Calculated properties

TbFeO3 (space group R3c) by derived from displacements and Berry phases for the dielectric response (r2SCAN+U) -> mean frequency of the polar vibrations 254 cm⁻¹